When the (1 0 1) face of MnGe2 (I4/mcm) is calculated with RPBE, the adsorption energy of atomic hydrogen at the GGA-RPBE level is 0.20 eV, the OH adsorption energy (RPBE) is 0.03 eV and the H adsorption energy minus OH adsorption energy (RPBE) is 0.16 eV. We ran RPBE on the (0 1 0) face of DyPdGa2 (Cmcm) and found that its adsorption energy of atomic hydrogen at the GGA-RPBE level is 0.01 eV, its adsorption energy of atomic sulfur at the GGA-RPBE level is -1.87 eV and its RPBE adsorption energy difference E_ads(H) − E_ads(S) is 1.88 eV.